DFT results

Mg2CdO3 (Cc), T = 600 K by r²SCAN -> median free path of the heat carriers 53 nm, median phonon group velocity (heat-carrying modes) 3.0 km s⁻¹, median relaxation time of heat-carrying phonons 16 ps
Sc7GeS5 (Cmcm) by r²SCAN -> number of 3d electrons per scandium atom in filled states 2.0, Sc 3d-band center vs. EF (occupied states) -2.90 eV, number of 4s electrons per germanium atom in filled states 1.4, Ge 4s-band center vs. EF (occupied states) -8.74 eV, number of 4p electrons per germanium atom in filled states 3.5, Ge 4p-band center vs. EF (occupied states) -2.43 eV
KVO(SO4)2 (P212121) by r²SCAN -> absolute value of the nuclear quadrupole coupling constant of vanadium 3.88 MHz, highest nuclear quadrupole resonance frequency of vanadium 0.751 MHz
Y4SiTeS2 (P2/m) by r²SCAN -> ωp 3.66 eV, rms electron group velocity at EF 6.30 ×10⁵ m/s, ρλ 24.2 ×10⁻¹⁶ Ω m², ωp,min 2.90 eV, maximum plasma frequency 4.24 eV, ρλ along the most favorable axis 19.1 ×10⁻¹⁶ Ω m²
HfSiO4 (I41/amd), interstitial H next to interstitial H by HSE06 -> (0/2+) charge transition level above the VBM 3.85 eV, (0/2+) charge transition level below the CBM 3.39 eV, (2-/0) charge transition level above the VBM 5.50 eV, (2-/0) charge transition level below the CBM 1.74 eV
Ta4GaC2As (P-6m2) by HSE06 -> calculated energy gap 0.00 eV
LaCeTi2O6 (Pmn21) by r²SCAN+U -> μ0M 0.28 T
Rb2Tl2PbCl6 (C2/m) by r²SCAN+rVV10 -> principal component of the electric field gradient at the lead site -1.48 ×10²¹ V/m², electric field gradient asymmetry η at the lead nucleus 0.54